Task: estimate the MACE-MPA-0 (machine-learned potential) result for MnZnTi2O6 [R3].
Answer: volume of the unit cell (hexagonal axes, Z = 3) 332.0 Å³ and volume per atom 11.07 Å³

Q: What does MACE-MPA-0 (machine-learned potential) give for InLaTe2 [R3m]?
A: The volume of the conventional unit cell (hexagonal axes, 12 atoms) is 459.2 Å³.

Q: What does PBE give for AgAlO2 [I-42d]?
A: The volume of the unit cell (Z = 4) is 209.4 Å³ and the volume per atom is 13.09 Å³.

Q: What does HSE06+D3 give for AlGa3Te2Se2 [P1]?
A: The unit cell volume is 224.9 Å³ and the number of atoms in the cell is 8.